TiTa2Ge2 [P4/mbm] was studied in r2SCAN, where its mean Bader basin volume (Ti) equals 11.2 Å³, its mean Bader basin volume (Ta) equals 16.7 Å³ and its mean Bader basin volume (Ge) equals 18.3 Å³.

Mn(VO)2(PO4)2 [P21/c] was studied in r2SCAN+U, where its mean Bader basin volume (Mn) equals 9.8 Å³, its mean Bader basin volume (V) equals 7.2 Å³, its mean Bader basin volume (P) equals 2.8 Å³ and its mean Bader basin volume (O) equals 14.5 Å³.